Calculations on Mo6PtCu (Pm-3, no. 200) with DFT-PBEsol yield a unit cell volume (8 atoms) of 118.6 Å³.
With SevenNet-0 (machine-learned potential), we obtain for Be2ZnCdS4 (Pc) a unit cell volume of 291.9 Å³ and a number of atoms in the cell of 16.
With MS-PBEl, we obtain for PtZn2Cu (Cmmm, no. 65) a volume of the unit cell (Z = 2) of 107.5 Å³.
Calculations on Ta5In3 (Im-3m, no. 229) with PET-OMAD-S (machine-learned potential) yield a cell volume V (16 atoms) of 295.7 Å³ and a volume per atom of 18.48 Å³.
Calculations on copper metaborate (I41/amd, no. 141) with r2SCAN+U yield a unit cell volume (56 atoms) of 569.5 Å³ and a volume per atom of 10.17 Å³.
With DFT-PBEsol, we obtain for Cd2ZnTe3 (Cmc21) a unit-cell volume of 769.6 Å³ and a number of formula units Z of 4.
Calculations on TiNbS4 (Cmmm, no. 65) with DFT-PBE yield a cell volume of 242.9 Å³, a number of formula units Z of 2 and a volume per atom of 20.24 Å³.
With DFT-r2SCAN, we obtain for CaLaPb6 (Fm-3m) a conventional cell volume (32 atoms) of 961.7 Å³.